Simulation summary

At the Meep, on r²SCAN with the gap of HSE06 level, orthorhombic ordered Hf0.5Ti0.5O2 (space group #29) shows an efficiency η of a metalens zone (λ = 365 nm) of 84 %.